Simulation summary

| crystal | symmetry | functional | result |
|---|---|---|---|
| NiPtCu₃ | Pnma | r2SCAN | sizes of spin moments (with spin-orbit coupling, Ni) 0.47 μB; net spin moment (with spin-orbit coupling) 0.49 μB per formula unit |
| filled skutterudite EuPt₄Ge₁₂ | - | r2SCAN | sizes of spin moments (with spin-orbit coupling, Eu) 6.76 μB |
| Ag2PbInCl8 | P2/m | r²SCAN+rVV10 | sizes of spin moments (with spin-orbit coupling, Ag) 0.20 μB; net spin moment (with spin-orbit coupling) 1.00 μB per formula unit |
| RaUBr₆ | Cc | r²SCAN+rVV10 | sizes of spin moments (with spin-orbit coupling, U) 1.82 μB; net spin moment (with spin-orbit coupling) 1.90 μB per formula unit |
| MnPd₂Te₆ | C2/m | r²SCAN+rVV10 | sizes of spin moments (with spin-orbit coupling, Mn) 3.67 μB; net spin moment (with spin-orbit coupling) 3.44 μB per formula unit |
| Tl₂PaNpO₆ | I4/mmm | r2SCAN | sizes of spin moments (with spin-orbit coupling, Np) 1.65 μB; net spin moment (with spin-orbit coupling) 1.85 μB per formula unit |
| CeIr3B2 | P6/mmm | r2SCAN | sizes of spin moments (with spin-orbit coupling, Ce) 0.83 μB; net spin moment (with spin-orbit coupling) 0.83 μB per formula unit |
| EuY₂Te₄ | P2/m | r²SCAN+rVV10 | sizes of spin moments (with spin-orbit coupling, Eu) 6.81 μB; net spin moment (with spin-orbit coupling) 6.95 μB per formula unit |
| NaTl₂MnCl₅ | Cmc2₁ | r²SCAN+U+rVV10 | sizes of spin moments (with spin-orbit coupling, Mn) 4.51 μB |
| CrTaF₆ | I4/mmm | r2SCAN | sizes of spin moments (with spin-orbit coupling, Cr) 3.09 μB; sizes of spin moments (with spin-orbit coupling, Ta) 0.37 μB |
| Ba₂AcRhO₆ | C2/m | r2SCAN | sizes of spin moments (with spin-orbit coupling, Rh) 0.96 μB; sizes of spin moments (with spin-orbit coupling, O) 0.11 μB; net spin moment (with spin-orbit coupling) 1.98 μB per formula unit |
| Ta₂Ni₃Si | R3̄m | r2SCAN | sizes of spin moments (with spin-orbit coupling, Ta) 0.43 μB; sizes of spin moments (with spin-orbit coupling, Ni) 0.56 μB; net spin moment (with spin-orbit coupling) 2.77 μB per formula unit |
| PuBr₃Cl | Imma | r²SCAN+rVV10 | sizes of spin moments (with spin-orbit coupling, Pu) 3.85 μB |
| Cs2WF6 | P-3m1 | r²SCAN+U | sizes of spin moments (with spin-orbit coupling, W) 0.92 μB; net spin moment (with spin-orbit coupling) 1.93 μB per formula unit |
| K₃Y₂PaTe₆ | C2/m | r²SCAN+rVV10 | sizes of spin moments (with spin-orbit coupling, Pa) 1.29 μB; net spin moment (with spin-orbit coupling) 1.78 μB per formula unit |
| Ta3FeN | Cmcm | r2SCAN | sizes of spin moments (with spin-orbit coupling, Fe) 1.74 μB |
| double perovskite Sr₂GdIrO₆ | - | r2SCAN | sizes of spin moments (with spin-orbit coupling, Gd) 6.78 μB; sizes of spin moments (with spin-orbit coupling, Ir) 0.75 μB; net spin moment (with spin-orbit coupling) 5.20 μB per formula unit |
| CaPu(PO₄)₂ | C2/m | r²SCAN+U | sizes of spin moments (with spin-orbit coupling, Pu) 3.41 μB; net spin moment (with spin-orbit coupling) 3.85 μB per formula unit |
| NiPtAu₂ | R3m | r2SCAN | sizes of spin moments (with spin-orbit coupling, Ni) 1.04 μB; sizes of spin moments (with spin-orbit coupling, Pt) 0.26 μB |
| ScHf₂Al₃ | Imma | r2SCAN | sizes of spin moments (with spin-orbit coupling, Sc) 0.27 μB; net spin moment (with spin-orbit coupling) 0.56 μB per formula unit |
| Fr₂NaCuF₆ | Fm3̄m | r2SCAN | sizes of spin moments (with spin-orbit coupling, Cu) 1.21 μB |
| Hf₃TiFe₈ | R3m | r2SCAN | sizes of spin moments (with spin-orbit coupling, Hf) 0.54 μB; sizes of spin moments (with spin-orbit coupling, Ti) 1.19 μB; sizes of spin moments (with spin-orbit coupling, Fe) 2.47 μB; net spin moment (with spin-orbit coupling) 14.37 μB per formula unit |
| Mn₂PuO₆ | Pnnm | r²SCAN+U | sizes of spin moments (with spin-orbit coupling, Mn) 3.37 μB; sizes of spin moments (with spin-orbit coupling, Pu) 1.89 μB; net spin moment (with spin-orbit coupling) 9.89 μB per formula unit |
| Li₂MnHfO₄ | I4̄m2 | r²SCAN+U | sizes of spin moments (with spin-orbit coupling, Mn) 4.14 μB |